* MnFeSi (P-3m1): DFT-r2SCAN ρ_calc 6.47 g cm⁻³, decomposition energy (negative if stable) 83 meV per atom, energy of cohesion 4.46 eV atom⁻¹, density of states at the Fermi energy 0.48 per eV per atom
* V-Co compound V₇Co₆ (R-3m): MEAM (force field) wavenumber of the lowest-lying optical phonon at the Brillouin zone centre (negative if imaginary) 97.85 cm^-1
* sodium cadmium uranium nitride Na₄CdU₃N₈ (R-3m), nickel substituting for uranium: r²SCAN with HSE06 band edges (1+/3+) level relative to the valence band maximum 0.36 eV, (1+/3+) level's depth below the conduction band minimum 1.91 eV
* manganese rhodium selenide Mn₂RhSe₄ (C2/m), spin spiral with a rotation angle of 120°: vdW-DF-cx highest spin moment of any atom 2.862 Bohr magnetons, E − E(FM start) 16.51 meV per Mn atom
* La-Cu-Au compound LaCu₅Au₇ (Imm2): DFT-r2SCAN EFG tensor eigenvalue Vzz for La 1.28 ×10²¹ V/m², asymmetry parameter η of the La EFG tensor 0.44, absolute value of eQV_zz/h at the lanthanum nucleus 6.38 MHz, La NQR frequency ν_NQR (highest line) 1.34 MHz
* bismuth disulfide (P2₁): r²SCAN+rVV10 and r²SCAN Raman shift of the strongest line 276 cm^-1, Raman peak area percent (strongest line) 30, Raman efficiency of the strongest peak 16000 ×10⁻⁹ per cm per sr, total Raman scattering efficiency S 52000 ×10⁻⁹ per cm per sr, average high-frequency dielectric constant ε∞ 12.06
* magnesium scandium sulfide Mg₃Sc₄S₈ (C2/m): DFT-r2SCAN bulk modulus B 80 GPa
* manganese nickel silicide Mn₃Ni₂Si (Fd-3m): DFT-r2SCAN (remark: metallic, and in good metals electrons carry most of the heat) ratio of bulk modulus to shear modulus 1.51, longitudinal wave speed cL 6.14 km s⁻¹, sound velocity vT (shear mode) 3.64 km s⁻¹, mean sound velocity vm 4.04 km s⁻¹, θ_Debye 515 K, lower limit of lattice thermal conductivity 1.4 W m-1 K-1
* NaCu3Ti2O6 (C2/m): r²SCAN+U ρ_calc 4.71 g cm⁻³, decomposition energy (negative if stable) 2 meV per atom
* cadmium zinc oxide CdZnO₂ (P-4m2): DFT-r2SCAN averaged Cd self-IFC 156 N/m, averaged Zn self-IFC 158 N/m, averaged O self-IFC 176 N/m
* Hf-Pd-Pt compound HfPd₂Pt (I4/mmm): DFT-r2SCAN asymmetry parameter η of the Hf EFG tensor 0.00, EFG tensor eigenvalue Vzz for Pd 5.76 ×10²¹ V/m², asymmetry parameter η of the Pd EFG tensor 0.00
* V₂Te₃Se (Pm): DFT-HSE06 computed band gap Eg 0.00 eV
* hafnium zirconium vanadium sulfide HfZrV₂S₈ (C2/m), nanosheet, 1L: rVV10 energy of cleavage 0.44 J/m2
* Ba4Bi5As2 (P2/m): r²SCAN+rVV10 unscreened plasma energy of the conduction electrons 3.74 eV, smallest eigenvalue of the unscreened plasma frequency tensor 2.58 eV, first (lowest) plasmon energy 10.80 eV, LSPR quality factor −ε′/ε″ (λ = 633 nm) 0.35, solar energy absorption of an opaque layer 47 %
* potassium radium iodide K₃RaI₄ (P6₃/mmc): r²SCAN+rVV10 Ra spin moment magnitude (with SOC) 0.19 Bohr magnetons, net spin magnetisation including spin-orbit coupling 0.97 μB per formula unit
* cubic Rb₂S(110) covered by tetragonal Mo₃B₂(110): r²SCAN+rVV10 (remark: this method failed a lab check: work of separation) ideal work of separation 1.26 J/m2